With r2SCAN meta-GGA, we obtain for RhIr$_2$Al$_3$ (space group P4/mmm) a volume-specific absorption cross-section σ$_{abs}$/V of a small sphere in H₂O (400–700 nm) of 16 μm²/μm³ and a volume-specific absorption cross-section σ$_{abs}$/V of a small sphere in H₂O (700–1350 nm) of 6.6 μm²/μm³.

Calculations on electrons in LiB13C2 (space group Imma) with HSE06 + spin-orbit coupling yield a peak thermoelectric power factor per relaxation time at room temperature of 10 ×10¹⁰ W/(m K² s), a peak thermoelectric power factor per relaxation time at 600 K of 31 ×10¹⁰ W/(m K² s) and a peak thermoelectric power factor per relaxation time at 900 K of 54 ×10¹⁰ W/(m K² s).

With r2SCAN meta-GGA, we obtain for calcium ferrite-type NaTi$_2$O$_4$ a bulk modulus of 157 GPa.

With r2SCAN meta-GGA, we obtain for a neutral V$_{\mathrm{Ni}}$ center in thiospinel Ni$_2$CoS$_4$ (space group Fd-3m) (in the nickel-rich limit) an E$_f$ (unrelaxed) of 3.12 eV and a variation of the total magnetic moment of 1.8 μ_B.

With r2SCAN meta-GGA, we obtain for Ti$_2$Cr$_3$Co (space group R-3m) an ε$_2$^inter(3 eV) of 21 and an ε$_2$^inter(5 eV) of 9.9.

With HSE06 hybrid DFT, we obtain for the (001) surface of Nb2Ir2InSb (space group I-42d) (ending in 2 Ir over Nb2InSb, from the bulk band edges) a VBM depth below vacuum of 4.89 eV.

Calculations on KTeO$_3$ (space group I4) (gap: G0W0) with derived from HSE06, and from the Bethe-Salpeter equation (on r2SCAN's bands, from G0W0's gap), with any spin-orbit correction yield a first bright exciton energy with spin-orbit correction of 2.50 eV.

With r2SCAN meta-GGA, we obtain for Ca$_6$TiO$_8$ (space group Fm-3m) an E$_f$ of -3.28 eV per atom.

With r2SCAN meta-GGA, we obtain for AlB2-type LuB2 (space group P6/mmm) a bulk modulus of 183 GPa.

Calculations on BaSn$_4$ (space group Cmcm) with r2SCAN meta-GGA yield an ε$_2$^inter(0.5 eV) of 123, an ε$_2$^inter(0.75 eV) of 67, an ε$_2$^inter(1 eV) of 56, an ε$_2$^inter(1.25 eV) of 40, an ε$_2$^inter(1.5 eV) of 32 and an ε$_2$^inter(2 eV) of 18.

With r2SCAN meta-GGA, we obtain for Pd$_{13}$B$_2$ (space group P-1) a V/N of 14.1 A^3/atom.

Calculations on CsSrCO$_3$F (space group P-6m2) (+0.75% (11-20) biaxial strain) with r2SCAN meta-GGA yield a static dielectric constant of 6.7.

Calculations on Li2BaMg2Ga2 (space group R-3m) with GGA-PBEsol yield a V/N of 23.6 A^3/atom.

Calculations on DyCuGe (space group P6$_3$mc) with r2SCAN + spin-orbit coupling (remark: The undoped crystal's own electrons and holes change the coefficient by 10 μV/K or more up to 10²¹ per cm³ at 300 K, up to 10²¹ at 600 K and up to 10²¹ at 900 K, and the second set's often at heavier doping and lower temperature too. Those values, of which some even have their sign reversed, hang on the overlap, and on giving electrons and holes the same relaxation time. r2SCAN can close a real gap. In the DFT code and without spin-orbit coupling, HSE06 gives these bands no gap) yield an intrinsic Seebeck coefficient at room temperature with DOS scattering of 3 μV K⁻¹, an intrinsic Seebeck coefficient at 600 K with DOS scattering of 18 μV K⁻¹ and an intrinsic Seebeck coefficient at 900 K with DOS scattering of 33 μV K⁻¹.

With r2SCAN with HSE06 band edges, we obtain for a Ge$_{\mathrm{Sn}}$ center in Ag$_2$SnGeS$_4$ (space group Pmn2$_1$) (growth conditions most conducive to defect formation) a ΔE$_f$(q = 0) with the Fermi energy at the VBM of 0.30 eV, a ΔE$_f$(q = -1) with the Fermi energy at the VBM of 2.50 eV and a ΔE$_f$(q = -2) with the Fermi energy at the VBM of 3.96 eV.

With r2SCAN meta-GGA, we obtain for HfZr$_3$Ti$_2$N$_6$ (space group P-3m1) a V/N of 11.1 A^3/atom.

With r2SCAN+rVV10, we obtain for MnGeOSe (space group P4/nmm) a splitting between the top valence band and the next same-spin band of 0.27 eV.

With r2SCAN+rVV10, we obtain for non-crystalline Ge$_{47}$Sb$_9$Te$_{15}$Se$_{29}$ (remark: a learned potential made the glass) a density of 5.19 g/cc.

With r2SCAN+U, we obtain for BaCo$_2$(PO$_4$)$_2$ (space group R-3) a single-crystal elastic constant C15 of 0.2 GPa.

With r2SCAN+rVV10, we obtain for Cs$_2$Mg$_3$GeAs$_4$ (space group C222) a 5p-projected electron count per Cs site in the occupied bands of 6.0, an occupied Cs 5p band centre relative to the VBM of -8.69 eV, a 4s-projected electron count per Ge site in the occupied bands of 1.3, an occupied Ge 4s band centre relative to the VBM of -8.94 eV, a 4p-projected electron count per Ge site in the occupied bands of 2.6 and a 4s-projected electron count per As site in the occupied bands of 1.8.

Calculations on a La$_{\mathrm{Sr}}$ center in Sr$_6$ScAl(BO$_3$)$_6$ (space group R-3) with r2SCAN with HSE06 band edges (remark: further charges may be stable) yield a full width at half maximum of the emission band at room temperature for hole capture at charge 0 of 0.96 eV.

Calculations on La$_2$MoN$_3$ (space group Immm) with r2SCAN meta-GGA yield a G of 80.0 GPa, a tensile modulus of 205 GPa, a transverse contraction ratio of 0.28, a density of 7.26 g/cc, a B of 146 GPa and an elastic anisotropy (universal index) of 0.48.

Calculations on BaLa$_2$Se$_4$ (space group I-42d) with r2SCAN and r2SCAN+rVV10 yield a maximum Pockels coefficient r$_{max}$ of 1.16 pm/V, a maximum n³r of 23.5 pm/V and a max. EO figure of merit n³r/ε$_r$ (ε$_r$ parallel to the field) of 1.15 pm/V.

Calculations on CaTaIr$_2$ (space group P4/mmm) with r2SCAN meta-GGA yield an electric field gradient V$_{zz}$ at Ca of -3.42 ×10²¹ V/m², a calcium electric field gradient (EFG) asymmetry parameter of 0.00, an absolute value of eQV_zz/h at the calcium nucleus of 3.37 MHz and a Ca NQR frequency ν$_{NQR}$ (highest line) of 0.723 MHz.

With r2SCAN meta-GGA, we obtain for ZnAl$_4$As$_4$Se (space group R3m) a direction-averaged coefficient of linear thermal expansion (CLTE) at room temperature of 5.2 ×10⁻⁶ K⁻¹, a mean coefficient of linear thermal expansion from 300 to 1000 K of 5.9 ×10⁻⁶ K⁻¹, a fully quasi-harmonic thermal expansion coefficient at room temperature of 5.3 ×10⁻⁶ K⁻¹, an average Gruneisen parameter at room temperature of 0.70, a rate of pressure rise with temperature at constant volume at room temperature of 1.1 MPa/K and a ΔV$_{ZP}$/V$_{static}$ of 0.43 % of volume.

Calculations on KGdTe4 (space group P4/nbm) with r2SCAN+rVV10 yield an average on-site IFC (K) of 27 N/m, an average on-site IFC (Gd) of 101 N/m and an average on-site IFC (Te) of 83 N/m.

With r2SCAN+rVV10, we obtain for Cs$_2$Tl$_3$InI$_6$ (space group C2/m) an occupied In 5s band centre relative to the VBM of -2.73 eV, a 5p-projected electron count per In site in the occupied bands of 0.9, a 5p-projected electron count per I site in the occupied bands of 5.4 and an occupied I 5p band centre relative to the VBM of -1.61 eV.

Calculations on the Sc$_5$Se$_4$S(01-18) surface (space group R-3m) with r2SCAN meta-GGA yield an E$_{vac}$ − E$_F$ of 3.07 eV.

Calculations on Y$_3$Te$_2$ (space group R-3m) with HSE06 hybrid DFT yield a magnitude of the largest Y magnetic moment within atomic spheres of 0.12 μ_B.

With r2SCAN+U, we obtain for K$_2$Fe$_2$O(BO$_3$)$_2$ (space group P321) a θ$_{CW}$ of -582 K.

Calculations on Ni$_6$AgAl (space group P4/mmm) with r2SCAN + spin-orbit coupling yield an orbital contribution to the Ag magnetic moment with spins oriented along the c axis of 0.006 μ_B and an orbital moment μ$_L$ of Ag for spins parallel to the a axis of 0.003 μ_B.

Calculations on YBi$_2$S$_4$Cl (space group C2/m) with r2SCAN+rVV10 yield a calculated bandgap of 2.00 eV.